Simulation summary

We ran HSE06+SOC on hole transport in triclinic Rb<sub>2</sub>H<sub>7</sub>P<sub>3</sub>O<sub>9</sub> [P-1, triclinic] (remark: The holes are so heavy that they may hop rather than move in bands, which the calculation assumes) and found that its Seebeck coefficient at 300 K and a carrier concentration of 1e+18 cm⁻³ is 788 μV/K, its Seebeck coefficient at 300 K and a carrier concentration of 1e+19 cm⁻³ is 590 μV/K, its Seebeck coefficient at 300 K and a carrier concentration of 1e+20 cm⁻³ is 391 μV/K and its Seebeck coefficient at 300 K and a carrier concentration of 1e+21 cm⁻³ is 188 μV/K.

We ran HSE06+SOC on hole transport in rhombohedral PtSe<sub>2</sub> [R-3m, rhombohedral] and found that its Seebeck coefficient at 300 K and a carrier concentration of 1e+18 cm⁻³ is 492 μV/K, its Seebeck coefficient at 300 K and a carrier concentration of 1e+19 cm⁻³ is 295 μV/K, its Seebeck coefficient at 300 K and a carrier concentration of 1e+20 cm⁻³ is 118 μV/K and its Seebeck coefficient at 300 K and a carrier concentration of 1e+21 cm⁻³ is 30 μV/K.

When holes in hexagonal La(OH)3 [P63/m] is calculated with r2SCAN+SOC, the Seebeck coefficient at 300 K and a carrier concentration of 1e+18 cm⁻³ is 534 μV/K, the Seebeck coefficient at 300 K and a carrier concentration of 1e+19 cm⁻³ is 337 μV/K, the Seebeck coefficient at 300 K and a carrier concentration of 1e+20 cm⁻³ is 156 μV/K and the Seebeck coefficient at 300 K and a carrier concentration of 1e+21 cm⁻³ is 54 μV/K.

We ran HSE06+SOC on holes in TiMo2Se4S2 [P3m1] and found that its Seebeck coefficient at 300 K and a carrier concentration of 1e+18 cm⁻³ is -18 μV/K, its Seebeck coefficient at 300 K and a carrier concentration of 1e+20 cm⁻³ is 90 μV/K and its Seebeck coefficient at 300 K and a carrier concentration of 1e+21 cm⁻³ is 33 μV/K.

We ran HSE06+SOC on holes in Ca3Al3SbSi2O14 [P321] (remark: The holes are so heavy that they may hop rather than move in bands, which the calculation assumes) and found that its Seebeck coefficient at 300 K and a carrier concentration of 1e+18 cm⁻³ is 770 μV/K, its Seebeck coefficient at 300 K and a carrier concentration of 1e+19 cm⁻³ is 571 μV/K, its Seebeck coefficient at 300 K and a carrier concentration of 1e+20 cm⁻³ is 374 μV/K and its Seebeck coefficient at 300 K and a carrier concentration of 1e+21 cm⁻³ is 180 μV/K.

When electron transport in rhombohedral AgAsO<sub>3</sub> [R-3, rhombohedral] is calculated with HSE06+SOC, the Seebeck coefficient at 300 K and a carrier concentration of 1e+18 cm⁻³ is -339 μV/K, the Seebeck coefficient at 300 K and a carrier concentration of 1e+19 cm⁻³ is -156 μV/K and the Seebeck coefficient at 300 K and a carrier concentration of 1e+20 cm⁻³ is -43 μV/K.

We ran r2SCAN+SOC on electrons in SrPo [Fm-3m] and found that its Seebeck coefficient at 300 K and a carrier concentration of 1e+18 cm⁻³ is -478 μV/K, its Seebeck coefficient at 300 K and a carrier concentration of 1e+19 cm⁻³ is -283 μV/K, its Seebeck coefficient at 300 K and a carrier concentration of 1e+20 cm⁻³ is -112 μV/K and its Seebeck coefficient at 300 K and a carrier concentration of 1e+21 cm⁻³ is -28 μV/K.

We ran HSE06+SOC on electron transport in trigonal K<sub>2</sub>Pt(CN)<sub>6</sub> [P-31m, trigonal] (remark: The electrons are so heavy that they may hop rather than move in bands, which the calculation assumes) and found that its Seebeck coefficient at 300 K and a carrier concentration of 1e+18 cm⁻³ is -758 μV/K, its Seebeck coefficient at 300 K and a carrier concentration of 1e+19 cm⁻³ is -559 μV/K, its Seebeck coefficient at 300 K and a carrier concentration of 1e+20 cm⁻³ is -361 μV/K and its Seebeck coefficient at 300 K and a carrier concentration of 1e+21 cm⁻³ is -162 μV/K.

When electrons in KYO2 [R-3m] is calculated with r2SCAN+SOC, the Seebeck coefficient at 300 K and a carrier concentration of 1e+18 cm⁻³ is -550 μV/K, the Seebeck coefficient at 300 K and a carrier concentration of 1e+19 cm⁻³ is -353 μV/K, the Seebeck coefficient at 300 K and a carrier concentration of 1e+20 cm⁻³ is -168 μV/K and the Seebeck coefficient at 300 K and a carrier concentration of 1e+21 cm⁻³ is -47 μV/K.

When holes in Li2PtH6 [Fm-3m] is calculated with r2SCAN+SOC, the Seebeck coefficient at 300 K and a carrier concentration of 1e+18 cm⁻³ is 709 μV/K, the Seebeck coefficient at 300 K and a carrier concentration of 1e+19 cm⁻³ is 512 μV/K, the Seebeck coefficient at 300 K and a carrier concentration of 1e+20 cm⁻³ is 319 μV/K and the Seebeck coefficient at 300 K and a carrier concentration of 1e+21 cm⁻³ is 149 μV/K.

We ran r2SCAN+SOC on electron transport in monoclinic C<sub>5</sub>H<sub>6</sub>BiCl<sub>4</sub>N [Cc, monoclinic] and found that its Seebeck coefficient at 300 K and a carrier concentration of 1e+18 cm⁻³ is -600 μV/K, its Seebeck coefficient at 300 K and a carrier concentration of 1e+19 cm⁻³ is -403 μV/K, its Seebeck coefficient at 300 K and a carrier concentration of 1e+20 cm⁻³ is -215 μV/K and its Seebeck coefficient at 300 K and a carrier concentration of 1e+21 cm⁻³ is -55 μV/K.

We ran r2SCAN+SOC on hole transport in monoclinic Hg<sub>2</sub>Cr<sub>2</sub>O<sub>8</sub>·H<sub>2</sub>O [C2/c, monoclinic] (remark: The holes are so heavy that they may hop rather than move in bands, which the calculation assumes) and found that its Seebeck coefficient at 300 K and a carrier concentration of 1e+18 cm⁻³ is 720 μV/K, its Seebeck coefficient at 300 K and a carrier concentration of 1e+19 cm⁻³ is 521 μV/K, its Seebeck coefficient at 300 K and a carrier concentration of 1e+20 cm⁻³ is 323 μV/K and its Seebeck coefficient at 300 K and a carrier concentration of 1e+21 cm⁻³ is 131 μV/K.

We ran r2SCAN+SOC on hole transport in tetragonal CdIn<sub>2</sub>Se<sub>4</sub> [I-42m, tetragonal] and found that its Seebeck coefficient at 300 K and a carrier concentration of 1e+18 cm⁻³ is 450 μV/K, its Seebeck coefficient at 300 K and a carrier concentration of 1e+19 cm⁻³ is 270 μV/K, its Seebeck coefficient at 300 K and a carrier concentration of 1e+20 cm⁻³ is 146 μV/K and its Seebeck coefficient at 300 K and a carrier concentration of 1e+21 cm⁻³ is 55 μV/K.

When electrons in BaSr3Sn2 [Pmc21] is calculated with HSE06+SOC, the Seebeck coefficient at 300 K and a carrier concentration of 1e+18 cm⁻³ is -321 μV/K, the Seebeck coefficient at 300 K and a carrier concentration of 1e+19 cm⁻³ is -144 μV/K, the Seebeck coefficient at 300 K and a carrier concentration of 1e+20 cm⁻³ is -51 μV/K and the Seebeck coefficient at 300 K and a carrier concentration of 1e+21 cm⁻³ is -36 μV/K.

When electron transport in sulvanite-type Cu<sub>3</sub>TaTe<sub>4</sub> is calculated with HSE06+SOC, the Seebeck coefficient at 300 K and a carrier concentration of 1e+18 cm⁻³ is -620 μV/K, the Seebeck coefficient at 300 K and a carrier concentration of 1e+19 cm⁻³ is -422 μV/K, the Seebeck coefficient at 300 K and a carrier concentration of 1e+20 cm⁻³ is -228 μV/K and the Seebeck coefficient at 300 K and a carrier concentration of 1e+21 cm⁻³ is -65 μV/K.

We ran HSE06+SOC on electron transport in trigonal MgAl<sub>2</sub>H<sub>8</sub> [P-3m1, trigonal] and found that its Seebeck coefficient at 300 K and a carrier concentration of 1e+18 cm⁻³ is -542 μV/K, its Seebeck coefficient at 300 K and a carrier concentration of 1e+19 cm⁻³ is -345 μV/K, its Seebeck coefficient at 300 K and a carrier concentration of 1e+20 cm⁻³ is -157 μV/K and its Seebeck coefficient at 300 K and a carrier concentration of 1e+21 cm⁻³ is -37 μV/K.

When electron transport in hexagonal InMo<sub>3</sub>Se<sub>3</sub> [P6<sub>3</sub>/m, hexagonal] is calculated with HSE06+SOC, the Seebeck coefficient at 300 K and a carrier concentration of 1e+18 cm⁻³ is 8 μV/K, the Seebeck coefficient at 300 K and a carrier concentration of 1e+19 cm⁻³ is 4 μV/K, the Seebeck coefficient at 300 K and a carrier concentration of 1e+20 cm⁻³ is -30 μV/K and the Seebeck coefficient at 300 K and a carrier concentration of 1e+21 cm⁻³ is -17 μV/K.

We ran HSE06+SOC on electrons in Pt5AlP [P4/mmm] and found that its Seebeck coefficient at 300 K and a carrier concentration of 1e+18 cm⁻³ is 0 μV/K, its Seebeck coefficient at 300 K and a carrier concentration of 1e+19 cm⁻³ is 0 μV/K, its Seebeck coefficient at 300 K and a carrier concentration of 1e+20 cm⁻³ is 0 μV/K and its Seebeck coefficient at 300 K and a carrier concentration of 1e+21 cm⁻³ is -3 μV/K.

When hole transport in orthorhombic Ca<sub>2</sub>PN<sub>3</sub> [Cmce, orthorhombic] is calculated with HSE06+SOC, the Seebeck coefficient at 300 K and a carrier concentration of 1e+18 cm⁻³ is 579 μV/K, the Seebeck coefficient at 300 K and a carrier concentration of 1e+19 cm⁻³ is 382 μV/K, the Seebeck coefficient at 300 K and a carrier concentration of 1e+20 cm⁻³ is 189 μV/K and the Seebeck coefficient at 300 K and a carrier concentration of 1e+21 cm⁻³ is 47 μV/K.

We ran HSE06+SOC on electron transport in trigonal SrMg<sub>5</sub>Bi<sub>4</sub> [P-3m1, trigonal] and found that its Seebeck coefficient at 300 K and a carrier concentration of 1e+19 cm⁻³ is -160 μV/K, its Seebeck coefficient at 300 K and a carrier concentration of 1e+20 cm⁻³ is -125 μV/K and its Seebeck coefficient at 300 K and a carrier concentration of 1e+21 cm⁻³ is -18 μV/K.

When hole transport in tetragonal Rb<sub>2</sub>PtH<sub>4</sub> [P4<sub>2</sub>/mnm, tetragonal] is calculated with r2SCAN+SOC (remark: The holes are so heavy that they may hop rather than move in bands, which the calculation assumes), the Seebeck coefficient at 300 K and a carrier concentration of 1e+18 cm⁻³ is 837 μV/K, the Seebeck coefficient at 300 K and a carrier concentration of 1e+19 cm⁻³ is 638 μV/K, the Seebeck coefficient at 300 K and a carrier concentration of 1e+20 cm⁻³ is 440 μV/K and the Seebeck coefficient at 300 K and a carrier concentration of 1e+21 cm⁻³ is 239 μV/K.

When hole transport in monoclinic Sr<sub>2</sub>ZnWO<sub>6</sub> is calculated with HSE06+SOC, the Seebeck coefficient at 300 K and a carrier concentration of 1e+18 cm⁻³ is 648 μV/K, the Seebeck coefficient at 300 K and a carrier concentration of 1e+19 cm⁻³ is 453 μV/K, the Seebeck coefficient at 300 K and a carrier concentration of 1e+20 cm⁻³ is 277 μV/K and the Seebeck coefficient at 300 K and a carrier concentration of 1e+21 cm⁻³ is 136 μV/K.

We ran HSE06+SOC on electron transport in CaB<sub>2</sub>O<sub>4</sub>(I) and found that its Seebeck coefficient at 300 K and a carrier concentration of 1e+18 cm⁻³ is -413 μV/K, its Seebeck coefficient at 300 K and a carrier concentration of 1e+19 cm⁻³ is -221 μV/K and its Seebeck coefficient at 300 K and a carrier concentration of 1e+20 cm⁻³ is -73 μV/K.

When electron transport in orthorhombic Li<sub>4</sub>Ba<sub>3</sub>Sb<sub>4</sub> [Immm, orthorhombic] is calculated with r2SCAN+SOC (remark: The undoped crystal's own electrons and holes change the coefficient by 10 μV/K or more up to 10²⁰ per cm³ at 300 K, up to 10²⁰ at 600 K and up to 10²⁰ at 900 K, and the second set's often at heavier doping and lower temperature too. Those values, of which some even have their sign reversed, hang on the overlap, and on giving electrons and holes the same relaxation time. r2SCAN can close a real gap. HSE06 gives these bands a gap of 0.02 eV), the Seebeck coefficient at 300 K and a carrier concentration of 1e+18 cm⁻³ is 2 μV/K, the Seebeck coefficient at 300 K and a carrier concentration of 1e+19 cm⁻³ is -2 μV/K, the Seebeck coefficient at 300 K and a carrier concentration of 1e+20 cm⁻³ is -31 μV/K and the Seebeck coefficient at 300 K and a carrier concentration of 1e+21 cm⁻³ is -11 μV/K.